DFT results

Cd2AgCuBa2S5 (Cm, #8) by hybrid DFT (HSE06) → shortest distance from Cu to its first shell of neighbours 2.315 Å, longest distance from Cu to its first shell of neighbours 2.323 Å